Simulation summary

Compound, Symmetry, System, Functional, Remark, Result
orthorhombic Ti2CoBa4O10, Cmce, -, r2SCAN+U, -, site moments (Co) 1.00 μB
cubic AlAs(110)/tetragonal ZnF2(100), -, -, r2SCAN+rVV10, -, work of separation 1.48 J/m²; shortest distance across 1.76 Å; interface dipole 0.09 eV
orthorhombic In2YCa3, Pmc21, -, r2SCAN meta-GGA, -, absorption of a small sphere in water (400 to 700 nm) 25 μm²/μm³; absorption of a small sphere in water (700 to 1350 nm) 5.7 μm²/μm³
Ir2TiIn, P4/mmm, -, r2SCAN meta-GGA, -, elastic constant (C11) 359 GPa; elastic constant (C12) 90.0 GPa; elastic constant (C13) 165 GPa; elastic constant (C33) 300 GPa; elastic constant (C44) 72.8 GPa; elastic constant (C66) 76.3 GPa
rhombohedral InRhMg6, R-3m, -, r2SCAN meta-GGA, -, width of hyperbolic range 0.00 eV; mean interband ε2 from 800 to 2500 nm 39
In4SbAs3, P-43m, -, r2SCAN+rVV10, -, net moment 0.0 μB per atom
cubic EuLiCs2I6, Fm-3m, -, r2SCAN+rVV10, -, mean Bader basin volume (Cs) 43.2 Å³; mean Bader basin volume (Li) 4.0 Å³; mean Bader basin volume (Eu) 19.3 Å³; mean Bader basin volume (I) 52.9 Å³
La2MoO4(SeO3)2, P-1, -, r2SCAN meta-GGA, -, elastic constant (C11) 115 GPa; elastic constant (C12) 45.6 GPa; elastic constant (C13) 53.4 GPa; elastic constant (C22) 99.4 GPa; elastic constant (C23) 43.6 GPa; elastic constant (C33) 91.2 GPa
orthorhombic MgSc2, Cmcm, -, r2SCAN+rVV10, -, density 2.66 g/cm³; energy above competing phases 7 meV/atom; cohesive energy 3.44 eV/atom; states at Fermi level 0.88 per eV per atom
ordered Hf0.5Zr0.5O2, Pc, "pair made of a Si-for-Hf substitution and a Ta-for-Hf substitution, ordered alloy", r2SCAN meta-GGA, -, binding energy (positive if they attract) (Si_Hf(+1) + Ta_Hf(+1) → Si_Hf–Ta_Hf(+2)) 0.17 eV; binding energy (positive if they attract) (Si_Hf(0) + Ta_Hf(+1) → Si_Hf–Ta_Hf(+1)) 0.38 eV; binding energy (positive if they attract) (Si_Hf(-1) + Ta_Hf(0) → Si_Hf–Ta_Hf(-1)) 0.36 eV
MgZn2WO6, R3, -, r2SCAN shifted to the HSE06 gap, -, onset of direct absorption at 1 per μm 4.51 eV; calculated onset above band gap 0.33 eV; onset of direct absorption at 10 per μm 4.60 eV; direct absorption at 589 nm 0.00 per μm; efficiency of an ideal solar cell 0.5 μm thick by direct absorption 0.0 %
"Si–Al–O–N glass (22.3 at.% Si, 19 at.% Al, 29.9 at.% O and 28.8 at.% N)", -, -, r2SCAN meta-GGA, a learned potential made the glass, static dielectric constant 8.605
Ni2ZrAl, Fm-3m, "(100) surface, ending in 2 Ni over ZrAl and, on the other side, ending in ZrAl over 2 Ni", r2SCAN meta-GGA, -, mean surface energy 2.29 J/m²; mean tensile surface stress averaged over directions 2.7 N/m
orthorhombic InScTe3, Cmc21, -, HSE06 hybrid DFT, -, calculated least direct gap 1.21 eV; calculated band gap with spin-orbit coupling 0.75 eV
orthorhombic InBa, Cmcm, -, r2SCAN meta-GGA, -, plasma energy 2.0 eV; root mean square Fermi speed 0.45 ×10⁶ m/s; coupling weighted logarithmic mean phonon energy 7.9 meV; coupling weighted root mean square phonon energy 9.0 meV; lambda times mean square phonon energy 22 meV²; phonon energy below which half of lambda lies 8.5 meV
scheelite-type BaWO4, I41/a, (001) surface, r2SCAN meta-GGA, -, surface ionization energy 7.2 eV